{"compound": "RbBiCuCl₆ (rubidium bismuth copper chloride)", "space_group": "C2", "method": "r2SCAN+rVV10 shifted to the HSE06 gap", "calculated onset above band gap [eV]": 0.09, "onset of direct absorption at 10 per μm [eV]": 4.54, "direct absorption at 589 nm [per μm]": 0.00, "efficiency of an ideal solar cell 0.5 μm thick by direct absorption [%]": 5.9}
{"compound": "Gd[B(OH)₄](SO₄)·2H₂O", "space_group": "P2₁/m", "method": "r2SCAN+rVV10", "calculated band gap [eV]": 4.8}
{"compound": "Ti₄CO", "space_group": "I4₁md", "system": "(1 0 0)-oriented surface, top layer Ti, then Ti₂CO", "method": "r2SCAN", "outer atoms move out from slab middle (Ti) [Å]": -0.14}
{"compound": "BaMnRuO₆ (barium manganese ruthenium oxide)", "space_group": "P312", "method": "r2SCAN+U", "electron mass (in the ab plane) [m_e]": 1.2, "electron mass (along c) [m_e]": 3.5}
{"compound": "TlScTe2", "space_group": "R3m", "method": "HSE06", "lowest optical phonon at the zone centre (negative if imaginary) [cm⁻¹]": 43.10}
{"compound": "Hf₂SiC", "space_group": "P6₃/mmc", "method": "PBEsol", "volume [Å³/atom]": 15}
{"compound": "ordered BaSe₀.₈S₀.₂", "space_group": "Immm", "system": "600 K", "method": "r2SCAN+rVV10", "lattice thermal conductivity (a) [W/(m K)]": 2.9, "lattice thermal conductivity (b) [W/(m K)]": 2.8, "lattice thermal conductivity (c) [W/(m K)]": 2.4}
{"compound": "Y6BiAs2S3", "space_group": "C2/m", "method": "r2SCAN", "volume [Å³/atom]": 24}
{"compound": "Sb₂AsS₂(201̄) covered by TaN(101̄0) [P6̄2m]", "method": "r2SCAN+rVV10", "remark": "this method failed a lab check: work of separation", "work of separation [J/m²]": 2.05}
{"compound": "Ga2TeSe4", "space_group": "I4/m", "system": "electrons", "method": "HSE06 + spin-orbit coupling", "Seebeck coefficient at 300 K (doping 1e+18 per cm³) [μV/K]": -481, "Seebeck coefficient at 300 K (doping 1e+19 per cm³) [μV/K]": -289, "Seebeck coefficient at 300 K (doping 1e+20 per cm³) [μV/K]": -134, "Seebeck coefficient at 300 K (doping 1e+21 per cm³) [μV/K]": -53}
{"compound": "titanium dioxide", "system": "Ag diffusing interstitially, rutile, charge state +1", "method": "HSE06", "remark": "this method missed its lab check", "migration barrier (along [0 0 1]) [eV]": 0.58}
{"compound": "alpha-tin", "space_group": "Fd3̄m", "system": "biaxially strained by +1.5% in the (001) plane", "method": "PBEsol+D3(BJ)", "density of states within about 0.2 eV of the Fermi level [states/eV per atom]": 0.062, "energy relative to the unstrained cell [meV/atom]": 2.835, "mean in-plane stress, positive in tension [GPa]": 0.892}
{"compound": "RaRh₄O₈ (radium rhodium oxide)", "space_group": "R3̄m", "method": "HSE06", "calculated band gap [eV]": 0.0}
{"compound": "La2AgSn", "space_group": "P4/mmm", "method": "r2SCAN", "site moments (La) [μB]": 0.12}
{"compound": "intermetallic NbMoIr₂", "space_group": "P4/mmm", "method": "r2SCAN", "reflectance (450 nm) [%]": 59, "reflectance (550 nm) [%]": 58, "reflectance (633 nm) [%]": 57, "reflectance (650 nm) [%]": 57}
{"compound": "La2PdAg3Sn4", "space_group": "P-4m2", "method": "r2SCAN", "colour CIELAB (L*)": 78, "colour CIELAB (a*)": 1, "colour CIELAB (b*)": 4, "colour CIELAB (C*)": 4}
{"compound": "InSiTe3", "space_group": "P-31m", "system": "sheet, 2 layers", "method": "PET-OMat-S+D3(BJ) (machine-learned potential)", "cleavage energy [J/m2]": 0.3}
{"compound": "intermetallic Mo₂W₆Cr", "space_group": "Immm", "method": "HSE06", "volume [Å³/atom]": 15}
{"compound": "ScBi₃Sb₂S₉", "space_group": "P3m1", "method": "r2SCAN+D3(BJ)", "hole mass (harmonic mean over directions) [m_e]": 1.342}
{"compound": "Ca₂CuSnN (calcium copper tin nitride)", "space_group": "P4/mmm", "method": "PBEsol", "resistivity times mean free path, ρλ (along c) [10⁻¹⁶ Ω m²]": 19.49}
{"compound": "intermetallic LaCoZnGa₂", "space_group": "I4̄m2", "method": "LAK", "density of states within about 0.2 eV of the Fermi level [states/eV per atom]": 0.451, "spin polarisation near the Fermi level [%]": -5.76, "largest spin moment on one atom [μB]": 1.882}
{"compound": "intermetallic Y₂Ni₄PdGa₃", "space_group": "P4̄m2", "method": "r2SCAN", "unscreened plasma energy of free electrons [eV]": 4.07, "least unscreened plasma energy over polarisations [eV]": 3.14, "lowest plasmon [eV]": 14.27, "plasmonic quality −ε1/ε2 at 633 nm": 0.34, "sunlight absorbed by an opaque piece [%]": 36, "daylight through a 10 nm film [%]": 27}
{"compound": "intermetallic Sc₄ZnGa₃", "space_group": "Amm2", "method": "r2SCAN", "remark": "the magnetic order is undecided", "largest atomic moment [μB]": 0.18, "magnetisation [T]": 0.10, "size of the spin polarisation at Fermi level [%]": 11}
{"compound": "BiRhS", "space_group": "P213", "system": "Br on S's site, in the growth that favours it most", "method": "r2SCAN with HSE06 band edges", "remark": "further charges may be stable", "formation energy with Fermi level in mid gap [eV]": 0.83}